Calculated properties

BaAg2SiSe3S (P1) was studied in r²SCAN and r²SCAN+rVV10 (remark: signs depend on the cell's orientation), where its Pockels coefficient (r43) equals 3.12 pm/V, its Pockels coefficient (r11) equals -2.50 pm/V, its Pockels coefficient (r22) equals -1.88 pm/V, its Pockels coefficient (r32) equals 1.80 pm/V, its Pockels coefficient (r53) equals 1.77 pm/V and its Pockels coefficient (r21) equals 1.59 pm/V.

tetragonal SiS2 (I-42d) was studied in DFT (r2SCAN) (remark: signs depend on the cell's orientation), where its Pockels coefficient (r41) equals -2.44 pm/V and its Pockels coefficient (r63) equals -2.38 pm/V.

AgCu2PS4 (Pmn21) was studied in DFT (r2SCAN) (remark: signs depend on the cell's orientation), where its Pockels coefficient (r33) equals 2.13 pm/V, its Pockels coefficient (r23) equals -1.91 pm/V, its Pockels coefficient (r42) equals -1.52 pm/V, its Pockels coefficient (r13) equals -1.10 pm/V and its Pockels coefficient (r51) equals -1.04 pm/V.

BaSe3 (P-421m) was studied in r²SCAN and r²SCAN+rVV10 (remark: signs depend on the cell's orientation), where its Pockels coefficient (r63) equals 1.05 pm/V and its Pockels coefficient (r41) equals 0.79 pm/V.

Within DFT (r2SCAN), YScCF2 (P3m1) (remark: signs depend on the cell's orientation) is found to have a Pockels coefficient (r22) of -3.40 pm/V, a Pockels coefficient (r33) of -2.17 pm/V, a Pockels coefficient (r51) of 1.67 pm/V and a Pockels coefficient (r13) of 0.82 pm/V.

Within DFT (r2SCAN), Na2Ga2GeS6 (Fdd2) (remark: signs depend on the cell's orientation) is found to have a Pockels coefficient (r51) of -1.39 pm/V, a Pockels coefficient (r13) of -0.70 pm/V, a Pockels coefficient (r23) of 0.49 pm/V, a Pockels coefficient (r42) of 0.44 pm/V and a Pockels coefficient (r33) of 0.15 pm/V.

Sr6Bi2O11 (P1) was studied in DFT (r2SCAN) (remark: signs depend on the cell's orientation), where its Pockels coefficient (r61) equals -0.18 pm/V, its Pockels coefficient (r51) equals -0.17 pm/V, its Pockels coefficient (r12) equals -0.17 pm/V, its Pockels coefficient (r62) equals 0.16 pm/V, its Pockels coefficient (r33) equals -0.06 pm/V and its Pockels coefficient (r52) equals 0.06 pm/V.